Simulation summary

Formula & Symmetry & Case & Functional & Remark & Result \\
\hline
Y$_2$MgZn$_{16}$ & R3m, No. 160 & - & r2SCAN & - & reflectance (450 nm) 68 %; reflectance (550 nm) 62 %; reflectance (633 nm) 60 %; reflectance (650 nm) 59 % \\
V2(PO4)(P2O7) & P-1 & - & r²SCAN+U & - & energy above hull 8 meV/atom; density 3.12 g/cm³ \\
Ti$_2$Ir$_2$Co$_2$ZnGa & P$\bar{4}$m2, No. 115 & - & r2SCAN & - & transverse speed of sound in a polycrystal 2.533 km/s; elastic Debye temperature 356.5 K \\
Sr$_2$Ag$_{17}$ & R$\bar{3}$m, No. 166 & - & r2SCAN & - & volume 20.0 Å³/atom \\
C$_{24}$H$_{20}$O$_4$PRe & I$\bar{4}$, No. 82 & - & r²SCAN+rVV10 & - & field gradient Vzz (O) 2.37 ×10²¹ V/m²; field gradient's asymmetry (O) 0.10; quadrupole coupling size (O) 1.46 MHz; highest NQR line (O) 0.439 MHz \\
BaZnB$_2$O$_5$ & C2, No. 5 & - & r2SCAN & signs depend on the cell's orientation & piezoelectric strain coefficient (d14) -5.7 pC/N; piezoelectric strain coefficient (d16) 0.2 pC/N; piezoelectric strain coefficient (d21) -2.3 pC/N; piezoelectric strain coefficient (d22) -2.2 pC/N; piezoelectric strain coefficient (d23) 3.2 pC/N; piezoelectric strain coefficient (d25) -5.9 pC/N \\
Li$_4$C$_3$ & C2/m, No. 12 & - & AFQMC on cohesion (against r²SCAN) & - & correction by AFQMC to the cohesive energy -0.01 eV per atom \\
ordered CoTe$_{1.5}$Se$_{0.5}$ & C2/m, No. 12 & - & r²SCAN+rVV10 & - & mean interband ε2 from 800 to 2500 nm 25 \\
Pd$_3$Au & I4/mmm, No. 139 & - & r2SCAN & - & states at the Fermi level 1.16 per eV per atom \\
SrSnS$_3$ & Pnma, No. 62 & (001) face, S termination above Sn & r2SCAN & - & outer atoms move out from slab middle (S) -0.26 Å \\
Ta$_2$VC$_2$ & R$\bar{3}$m, No. 166 & - & r²SCAN+DMFT at 600 K with a fixed double counting & - & magnetic ions' share of the states at the poorer edge of the gap by DMFT, taken as 0 if there is no gap or a wide band sets it 0.00 % \\
Na$_2$Zr$_9$O$_6$N$_6$ & C2/m, No. 12 & - & r2SCAN & - & magnetic moment 0.00 μB/atom \\